First-principles data

monoclinic MoPt₂S₆ (C2/m) / r2SCAN+rVV10 / volume of the conventional unit cell: 343.1 Å³ / number of atoms in the cell: 18 / volume per atom: 19.06 Å³
double perovskite Ba₂O₆ScTa (Fm3̄m) / DFT-PBEsol / volume of the unit cell: 549.6 Å³ / number of formula units Z: 4
CoPtIr2Si4 (Pm) / MACE-MPA-0 (machine-learned potential) / volume of the conventional unit cell (Z = 1): 112.4 Å³
orthorhombic CuCrO₂ (copper(I) chromite) (Cmcm) / DFT-HSE06 (remark: doubtful) / unit cell volume (16 atoms): 174.9 Å³
HfNb4 (Fmmm) / DFT-r2SCAN / volume of the unit cell: 376.0 Å³ / number of formula units Z: 4 / volume per atom: 18.80 Å³
pyrochlore lanthanum dititanate (Fd3̄m) / PET-OMAD-S (machine-learned potential) / unit cell volume: 1124 Å³ / number of atoms in the cell: 88
LaNiAl2 (Cmcm) / DFT-r2SCAN / unit-cell volume: 317.4 Å³ / number of atoms in the cell: 16
cubic HfPd₄Zn (F4̄3m) / OFR2 / cell volume V (24 atoms): 384.1 Å³
rhombohedral C₃GePb₃Sn (R3m) / DFT (LDA) / unit cell volume (hexagonal axes, 24 atoms): 490.0 Å³
YBr3 (R-3) / PET-MAD-S 1.6+D3(BJ) (machine-learned potential) / cell volume (hexagonal axes): 831.4 Å³ / number of atoms in the cell: 24
trigonal Pb₇Tl₂ (P3̄1m) / DFT-r2SCAN / volume of the conventional unit cell: 278.6 Å³ / number of formula units Z: 1
ZrCo5 (F-43m) / DFT-HSE06 / unit cell volume: 320.8 Å³ / number of atoms in the cell: 24
monoclinic Cd₄MgSe₃Te₅Zn₃ (Pm) / DFT-r2SCAN / unit cell volume: 478.7 Å³ / number of atoms in the cell: 16 / volume per atom: 29.92 Å³
ZnNiFeGaO5 (P3m1) / DFT-HSE06 / unit-cell volume (Z = 1): 95.31 Å³ / volume per atom: 10.59 Å³
hexagonal Ca₅Pb₃Zn (P6₃/mcm) / DFT-r2SCAN / cell volume V (18 atoms): 534.4 Å³
monoclinic KPb₂Cl₅ (potassium lead chloride) (P2₁/c) / DFT (LDA) / cell volume (Z = 4): 806.4 Å³
rhombohedral Bi₃LiSr₇Te₃ (R3) / r2SCAN+rVV10 / cell volume (hexagonal axes, Z = 3): 1483 Å³ / volume per atom: 35.32 Å³
cubic perovskite potassium niobium oxide / DFT-PBEsol / cell volume V: 63.34 Å³ / number of atoms in the cell: 5
monoclinic Fe₄Li₅Na₃O₁₂ (C2/m) / r2SCAN+U / cell volume: 450.2 Å³ / number of atoms in the cell: 48 / volume per atom: 9.380 Å³
NaLi2LaBi2 (P-3m1) / DFT-PBEsol / unit cell volume: 151.5 Å³ / number of formula units Z: 1 / volume per atom: 25.25 Å³
tetragonal Al₂As₃Ga (I4̄m2) / PBEsol+D3 / unit cell volume: 274.6 Å³ / number of atoms in the cell: 12 / volume per atom: 22.88 Å³
L12 TiPd3 (Pm-3m) / PET-OMAD-S (machine-learned potential) / unit cell volume: 57.83 Å³ / number of formula units Z: 1
trigonal Al₃GaIn₂Sb₆ (P3m1) / DFT-PBEsol / unit-cell volume (12 atoms): 369.9 Å³ / volume per atom: 30.82 Å³
wurtzite ZnS (P63mc) / Stillinger-Weber (force field) / conventional cell volume (4 atoms): 78.97 Å³